First-principles data

When WV3S2Se6 (P3m1, No. 156) is calculated with r2SCAN+rVV10, the magnetization M is 0.24 μB/atom.
When hydrogen diffusing interstitially in orthorhombic disilicon dinitride oxide (+1 charge state) is calculated with RPA+ on HSE06's orbitals (remark: this method missed its lab check), the activation energy for migration along [0 0 1] is 1.75 eV.
We ran LAK on Gd(NO3)(OH)2 (P21, No. 4) and found that its spin magnetic moment μS on the gadolinium atom is 6.94 Bohr magnetons.
We ran optB86b-vdW on AuCd-type NbPt (+1.6% strain applied along the [001] axis) and found that its volume per atom is 16.3 Å3/atom.
When As on Te's site in TiGeTe6 (C2/m) (site 4i at 0.35 0 0.98) is calculated with HSE06 hybrid DFT, the acceptor ionization energy (0/1−) is 0.00 eV and the (0/1−) thermodynamic transition level below the conduction band edge is 0.56 eV.
We ran r2SCAN+rVV10 with HSE06 band edges on Bi2Te2Se/SnS2 bilayer and found that its conduction-band offset (Bi2Te2Se minus SnS2) is -0.149 eV.
We ran PBEsol+SOC on Hf4Zr2TiCrN4 (Imm2, No. 44) and found that its magnetization M is 0.09 μB/atom.
When Ta18.7Y11.9Hf1.6O67.8 glass is calculated with r2SCAN+rVV10 (remark: a learned potential made the glass), the optical relative permittivity ε_opt is 4.16 and the static relative permittivity is 18.3.